According to PBE, In2AlGaPAs3 in R3m has a volume of the conventional unit cell (hexagonal axes) of 618.2 Å³, a number of formula units Z of 3 and a volume per atom of 25.76 Å³. At the PBEsol level, PtAg in P-3m1 shows a volume of the conventional unit cell of 62.67 Å³, a number of formula units Z of 2 and a volume per atom of 15.67 Å³. At the PET-MAD-S 1.6 (machine-learned potential) level, W2MoTiSi5 in Cm shows a volume of the conventional unit cell (Z = 2) of 249.5 Å³. At the GAM level, Lu4FeZn3 in P4/mmm shows a volume of the conventional unit cell of 171.7 Å³ and a number of atoms in the cell of 8.